First-principles data

Q: What does DFT (r2SCAN) give for monoclinic Ti₄AgSi₄ (space group C2/m, monoclinic)?
A: The Ti 3d partial density of states at the Fermi level per eV per Ti atom is 0.88, the Ag 4d partial density of states at the Fermi level per eV per Ag atom is 0.078 and the Si 3p partial density of states at the Fermi level per eV per Si atom is 0.081.

Task: estimate the r2SCAN+rVV10 result for orthorhombic SrGdAgSe₂S (space group Cmcm, orthorhombic).
Answer: mean Gd spin moment together with the spin it induces in its surroundings 7 Bohr magnetons

Q: What does hybrid DFT (HSE06) give for the tetragonal Sc₃Cu₂Al(101) surface (space group P4/mmm, tetragonal) (6.1 Å thick film)?
A: The vacuum work function is 3.67 eV.

Task: estimate the DFT (PBEsol) result for hexagonal Si₂CGe (space group P6₃mc, hexagonal) ((0001)-plane biaxial strain: -1.5%).
Answer: near-Fermi-level density of states (DOS, window half-width ≈ 0.2 eV) 0.246 states/eV per atom, E_strained − E_unstrained 4.306 meV atom⁻¹ and direction-averaged in-plane stress σip (positive for tension) -2.384 GPa

Q: What does PET-OMAD-S (machine-learned potential) give for ZrBi (space group P213)?
A: The softest optical mode frequency at q = 0 (negative if unstable) is 72.27 1/cm.

Task: estimate the r2SCAN+rVV10 shifted to the HSE06 gap result for orthorhombic KLi(NH₂)₂ (space group Pnma, orthorhombic).
Answer: index of refraction along a at a wavelength of 589 nm 1.65, n (E ∥ b, λ = 589 nm) 1.65 and real part of the refractive index for E ∥ c at 589 nm 1.67

Task: estimate the DFT (r2SCAN) result for tetragonal CrFeRh (space group I4mm, tetragonal).
Answer: average Bader volume of Cr 10.8 Å³, average Bader volume of Fe 11.8 Å³ and average Bader volume of Rh 17.6 Å³

Task: estimate the r2SCAN with HSE06 band edges result for F on O's site in HfTi3O8 (space group P-1) (site 2i at 0.42 0.63 0.65, in the growth that favours it most) (remark: further charges may be stable).
Answer: ΔHf (EF = E_VBM + Eg/2) -1.19 eV

Task: estimate the G0W0@r2SCAN (with r2SCAN's spin-orbit coupling added) result for β-NaFeO2-type ZnGeN₂.
Answer: calculated lowest direct G₀W₀ quasiparticle gap including SOC 3.40 eV and calculated offset of the smallest direct gap above the band gap in G0W0 with SOC 0.00 eV

Q: What does DFT (r2SCAN) give for CuZnAl (space group P21/m)?
A: The Drude plasma frequency is 4.83 eV, the √⟨v_F²⟩ is 9.32 ×10⁵ m/s, the ρ0λ product is 21.5 ×10⁻¹⁶ Ω m², the minimum plasma frequency is 3.37 eV, the max. plasma freq. is 5.80 eV and the ρ × λ (best axis) is 15.7 ×10⁻¹⁶ Ω m².

Task: estimate the DFT (r2SCAN) result for monoclinic CsCN₅ (space group P2₁/c, monoclinic).
Answer: r.m.s. amplitude of vibration of cesium parallel to the a axis at 298 K 0.155 Å, Cs rms displacement from equilibrium along b, ⟨u_b²⟩^(1/2), at 298 K 0.173 Å, rms vibrational amplitude of cesium in the c direction at 298 K 0.158 Å, r.m.s. amplitude of vibration of carbon parallel to the a axis at 298 K 0.129 Å, C rms displacement from equilibrium along b, ⟨u_b²⟩^(1/2), at 298 K 0.133 Å and rms vibrational amplitude of carbon in the c direction at 298 K 0.139 Å

Task: estimate the hybrid DFT (HSE06) result for orthorhombic Y₃GaO₆ (space group Cmc2₁, orthorhombic).
Answer: electron Fermi-surface complexity factor calculated with the HSE06 hybrid functional 1, HSE06 electron effective mass along the lightest direction 0.46 m0, maximum eigenvalue of the electron effective mass tensor at the HSE06 level 0.50 m0, minimum same-k energy spacing from the lowest conduction band to the next near the conduction band minimum in HSE06 0.94 eV, assured Fermi surface complexity factor for electrons from HSE06 1 and assured HSE06 electron DOS effective mass 0.47 m0

Q: What does DFT (r2SCAN) give for triclinic MnRhVSe₄ (space group P1, triclinic)?
A: The electric field gradient (EFG) Vzz at vanadium nuclei is -5.14 ×10²¹ V/m², the V-site field-gradient asymmetry parameter is 0.52, the absolute value of the nuclear quadrupole coupling constant of vanadium is 6.47 MHz and the highest NQR transition frequency for V is 1.35 MHz.

Q: What does DFT (r2SCAN) give for orthorhombic In₆S₂OSe₆ (space group Imm2, orthorhombic)?
A: The calculated lowest direct bandgap is 1.438 eV.

Q: What does DFT (r2SCAN) give for orthorhombic PtAu₁₄Zn (space group Amm2, orthorhombic)?
A: The resistivity–mean free path product along the worst axis is 17.6 ×10⁻¹⁶ Ω m².

Task: estimate the r2SCAN+U result for tetragonal Rb₂NaCu₂F₇ (space group I4/mmm, tetragonal).
Answer: average QTAIM charge of Rb 0.90 e, average QTAIM charge of Na 0.93 e, average QTAIM charge of Cu 1.44 e and average QTAIM charge of F -0.80 e

Q: What does DFT (r2SCAN) give for LiBa2IO6 (space group Fm-3m)?
A: The NN I–O separation is 1.89 Å, the NN Li–O separation is 2.21 Å and the NN Ba–O separation is 2.90 Å.

Task: estimate the r2SCAN+rVV10 result for monoclinic Rb₂HgCl₄ (space group P2₁/m, monoclinic).
Answer: NN Hg–Cl separation 2.47 Å and NN Rb–Cl separation 3.25 Å

Task: estimate the DFT (r2SCAN) result for the (111) surface of BaBi2O6 (space group Fddd) (ending in O over O, Ba and O).
Answer: O surface-atom displacement along the outward normal, referenced to the slab center -0.78 Å

Q: What does DFT (r2SCAN) give for MgRh3In2 (space group P-3m1)?
A: The resistivity–mean free path product along the worst axis is 31.6 ×10⁻¹⁶ Ω m².

Q: What does r2SCAN+rVV10 give for rhombohedral CoGeTe₃ (space group R-3, rhombohedral)?
A: The formation energy relative to the convex hull is 39 meV atom⁻¹, the cohesive energy per atom is 3.42 eV per atom, the calculated density is 6.65 g cm⁻³ and the formation energy with SOC is -0.099 eV per atom.

Task: estimate the r2SCAN+rVV10 result for the monoclinic PdSeO₃(001) surface (space group P2₁/m, monoclinic) (terminated by Se over 2 O).
Answer: E_surf 0.22 J/m²

Task: estimate the r2SCAN+rVV10 result for rhombohedral BaSrPdZn (space group R3m, rhombohedral).
Answer: average Bader volume of Ba 41.6 Å³, average Bader volume of Sr 40.2 Å³, average Bader volume of Pd 33.4 Å³ and average Bader volume of Zn 24.4 Å³

Q: What does r2SCAN+rVV10 give for trigonal Bi₄AuTe₇ (space group P-3m1, trigonal)?
A: The DOS at EF with SOC is 0.57 per eV per atom.